Calculations on ScGaO3 [No. 194] with r2SCAN yield an average longitudinal optical (LO) phonon energy of 72 meV.
With r2SCAN, we obtain for Sr2TiSnO6 [No. 12] an average longitudinal optical (LO) phonon energy of 74 meV.
Calculations on WSe2 [No. 187] with r²SCAN+rVV10 and r²SCAN yield an average longitudinal optical (LO) phonon energy of 32 meV.
With r²SCAN+rVV10 and r²SCAN, we obtain for Ba2MgSb2 [Ibam] an average longitudinal optical (LO) phonon energy of 17 meV.
Calculations on hexagonal perovskite RbMgH3 [P63/mmc] with r2SCAN yield an average longitudinal optical (LO) phonon energy of 122 meV.
Calculations on ordered YAgSe1.5S0.5 [No. 8] with r2SCAN yield an average longitudinal optical (LO) phonon energy of 29 meV.
Calculations on Ca2BiAlO6 [No. 14] with r2SCAN yield an average longitudinal optical (LO) phonon energy of 68 meV.
Calculations on NiGeSe3 [No. 12] with r²SCAN+rVV10 and r²SCAN yield an average longitudinal optical (LO) phonon energy of 28 meV.
With r²SCAN+rVV10 and r²SCAN, we obtain for BaGeSe2 [No. 26] an average longitudinal optical (LO) phonon energy of 20 meV.
With r²SCAN+rVV10 and r²SCAN, we obtain for cubic antiperovskite Sr3SbN an average longitudinal optical (LO) phonon energy of 33 meV.
Calculations on BaYCuS3 [No. 63] with r2SCAN yield an average longitudinal optical (LO) phonon energy of 31 meV.
Calculations on Zr2NiRuSb2 [I-42d] with r2SCAN yield an average longitudinal optical (LO) phonon energy of 32 meV.